DFT results

compound, space group, case, functional, remark, result
CuPS4, C2/c, -, r2SCAN+rVV10, -, effective hole mass along a direction tilted 8° from the c axis 1.8 m₀; hole effective mass along [010] 2.8 m₀; hole effective mass at 8 degrees from the direction perpendicular to the bc plane 9.1 m₀
Mo5Ta3, P2/m, -, r²SCAN, -, Drude plasma energy ħΩ_p 5.99 eV; RMS Fermi velocity 6.78 ×10⁵ m/s; bulk resistivity × electron mean free path 10.1 ×10⁻¹⁶ Ω m²; minimum plasma energy ħω_p 5.58 eV; maximum plasma frequency 6.36 eV; electrical resistivity times electron mean free path (ρ·λ) for transport along the best axis 8.75 ×10⁻¹⁶ Ω m²
indium tellurate (In2TeO6), Pnnm, temperature: 300 K, r²SCAN, -, heat-carrier mean free path (median) 87 nm; median velocity of the phonons responsible for heat conduction 2.7 km s⁻¹; median τ of heat-carrying phonons 27 ps
MnP2S6, C2, temperature: 300 K, r2SCAN+rVV10, -, "κ_L along a 14 W m-1 K-1; LTC along the b-axis 13 W m-1 K-1; κ_L,c 3.4 W m-1 K-1"
In3Pd2Ni, P-3m1, at the lattice parameters of Pd2PtIn3, SevenNet-0 (machine-learned potential), -, lowest optical phonon frequency at Γ (imaginary shown as negative) 17.22 1/cm
MnCd2I5Cl, Cm, -3% [100] uniaxial strain, rVV10, -, lowest optical phonon frequency at Γ (imaginary shown as negative) 31.50 1/cm
tantalum carbide contact to InGaP2 (001), -, -, r2SCAN with HSE06 band edges, this method failed a lab check: a barrier's change between two contacts on one III–V crystal; this method failed a lab check: a barrier's change between two nitrides or other such compounds on Si or Ge, barrier height Φ_Bn 0.69 eV; barrier height Φ_Bp 1.04 eV
TaTiCaNaO6, Pc, -, r2SCAN with spin–orbit coupling, -, VB spin splitting 7 meV; SOC-induced conduction-band spin splitting 12 meV; conduction-band spin-splitting constant α 0.26 eV Å
ZrAc3K3S8, R-3m, -, r2SCAN+rVV10, -, E above hull 53 meV/atom; cohesion energy 5.08 eV/atom; density 4.10 g/cc; heat of formation with spin-orbit effects included -2.091 eV/atom
Zn2(HPO3)2·5H2O, P-1, -, r2SCAN shifted to the HSE06 gap, -, static index of refraction (electronic only) 1.52; electronic dielectric constant 2.32; real part of the complex refractive index at 589 nm 1.53; double refraction at long wavelengths 0.005; refractive-index anisotropy at 589 nm 0.006; Abbe number (ν_d) 72
In6Au2Pt, Immm, -, r²SCAN, -, mean Bader effective charge Q_B of Pt -1.34 e; mean Bader effective charge Q_B of Au -1.15 e; mean Bader effective charge Q_B of In 0.61 e
Co6NbTi, Fm-3m, -, PBEsol, -, formation energy per atom -0.25 eV/atom
NiMg6O8, Fm-3m, "neutral Mg vacancy defect, Mg-rich conditions", r2SCAN+U, -, ΔM_net 2 μ_B
niobium dioxide (NbO2), P21/c, -, r²SCAN, -, (∂E_g/∂T)_V at 300 K -0.17 meV/K; fixed-lattice el-ph contribution to ΔE_g(ZPR) -154 meV; electron-phonon renormalization of the band gap at 300 K (fixed lattice) -173 meV
Zr2BaSe4, Cmcm, -, r2SCAN+rVV10, -, reflection dip wavelength λ_dip 600 nm; dip reflectance 26 %
CrBiSbO6, P42nm, -, r2SCAN+U, -, formation energy per atom -1.65 eV/atom
Pd9Ni2Cr, P4/mmm, -, r²SCAN, -, total magnetic moment per atom 0.00 μB/atom
VHfF6, Fm-3m, -, r2SCAN+U, -, Weiss temperature -15 K
indium monosulfide (InS), Pnnm, S 2p3/2 core level, HSE06, -, binding energy with respect to the top of the valence band 160.19 eV
CuPdSi, P4/nmm, -, r²SCAN, -, absolute value of the nuclear quadrupole coupling constant of copper 6.53 MHz; highest-frequency Cu NQR line 3.26 MHz; Si-site V_zz -1.91 ×10²¹ V/m²; EFG asymmetry parameter η at the Si site 0.00
Sn3Ga2Sr3, Cmcm, -, r²SCAN, -, interband contribution to ε_2 at 3 eV 17; interband contribution to ε_2 at 5 eV 5.1
W5Ti4, P-3m1, -, optB88-vdW, -, density of states within about 0.2 eV of the Fermi energy 1.267 states/eV per atom
PaBa2O3N, Immm, -, r²SCAN, -, Ba-site V_zz -13.1 ×10²¹ V/m²; EFG asymmetry parameter η at the Ba site 0.51; absolute value of the nuclear quadrupole coupling constant of barium 74.9 MHz; highest-frequency Ba NQR line 39.1 MHz; Pa-site V_zz -3.47 ×10²¹ V/m²; EFG asymmetry parameter η at the Pa site 0.58
AgYS2(001) slab, C2/m, film thickness 12.2 Å, r2SCAN+D3(BJ)-ATM+SOC, doubtful: it includes the strain energy of another functional's geometry, γ_surf 1.21 J m⁻²